Computed values

r2SCAN meta-GGA gives Sc4GaS2 (Cmcm) an average partial charge on scandium by Bader partitioning of 1.39 e, an average partial charge on gallium by Bader partitioning of -2.10 e and an average partial charge on sulfur by Bader partitioning of -1.73 e.

r2SCAN meta-GGA predicts that Ba8Pd3Pt2 (C2/m) has an elastic tensor component C44 of 7.4 GPa, an elastic tensor component C55 of 8.2 GPa, an elastic tensor component C66 of 10.8 GPa, an elastic tensor component C15 of -0.5 GPa, an elastic tensor component C25 of 1.0 GPa and an elastic tensor component C35 of 1.0 GPa.

r2SCAN+rVV10 gives TiSe3 (P21/m) (600 K) an upper cut-off frequency enclosing 50% of the integrated spectral thermal conductivity κ(ω) for 100 nm grains of 62 1/cm and an upper cut-off frequency enclosing 90% of the integrated spectral thermal conductivity κ(ω) for 100 nm grains of 116 1/cm.

r2SCAN+rVV10 predicts that RbCuZnSe2 (Cmme) has a Cu quadrupolar coupling constant CQ (absolute value) of 52.5 MHz, a highest nuclear quadrupole resonance frequency of copper of 26.8 MHz, a zz component of the Zn electric-field-gradient tensor in its principal axis system of 1.26 ×10²¹ V/m², a quadrupole asymmetry parameter for zinc of 0.81, a Zn quadrupolar coupling constant CQ (absolute value) of 3.73 MHz and a highest nuclear quadrupole resonance frequency of zinc of 1.02 MHz.

r2SCAN+rVV10 with HSE06 band edges gives a phosphorus-on-sulfur substitution in BaPdS2 (Cmcm) a (0/+1) level relative to the valence band maximum of 0.55 eV, a (0/+1) level's depth below the conduction band minimum of 0.65 eV, a (-1/0) level relative to the valence band maximum of 1.14 eV and a (-1/0) level's depth below the conduction band minimum of 0.05 eV.

HSE06 hybrid DFT gives HgZn4S3Se2 (Imm2) (ε_biax = +2.4% in the (100) plane) a unit-cell parameter a of 3.904 angstrom, a unit-cell parameter b of 4.068 angstrom, a c-axis lattice parameter of 28.99 angstrom, a D_calc of 5.167 g/cc, an average nearest-neighbor distance ⟨dNN⟩ of 2.432 angstrom and a distance from zinc to the closest atom in its first coordination shell of 2.375 angstrom.

r2SCAN meta-GGA predicts that CsNaHfO3 (Cmcm) has a 1D u_rms(Cs) at 0 K of 0.044 angstrom, a 1D u_rms(Na) at 0 K of 0.065 angstrom, a 1D u_rms(Hf) at 0 K of 0.030 angstrom and a 1D u_rms(O) at 0 K of 0.061 angstrom.

r2SCAN, harmonic predicts that Li3UN3 (I4mm) has a lowest zone-centre optical mode frequency calculated with r2SCAN (negative if imaginary) of 71 1/cm, a highest Γ-point phonon frequency without LO-TO splitting (r2SCAN) of 749 1/cm, an ω_min at cell-doubling q-points (r2SCAN, negative if imaginary) of -237 1/cm, a phonon ω_min (r2SCAN, negative if imaginary, else 0) of -237 1/cm and a highest frequency in the r²SCAN phonon dispersion of 842 1/cm.